First-principles data

ScSiBr [P$\bar{3}$m1, No. 164] / GGA-PBE / unit cell volume 148.3 Å³ / number of formula units Z 2